DFT results

According to HSE06+D3(BJ), Bi<sub>3</sub>SbSeTe<sub>5</sub> (space group Cm) has a calculated E<sub>g</sub>^dir of 0.896 eV.
According to GW (G₀W₀@PBE), magnesium sulfide (space group Fm-3m) (lattice parameters set to MgSe values) has a calculated E<sub>g</sub>^dir of 4.045 eV.
At the GGA-PBE level, the (11-20) facet of cesium hexafluorobismuthate (space group R-3) (thickness t = 4.0 Å) shows a calculated E<sub>g</sub>^dir of 3.298 eV.
At the GGA-PBEsol level, the (001) facet of B1 sodium iodide (thickness t = 12.8 Å) shows a calculated E<sub>g</sub>^dir of 3.721 eV. When bulk NaI (Fm-3m) is measured, the band gap is 5.9 eV.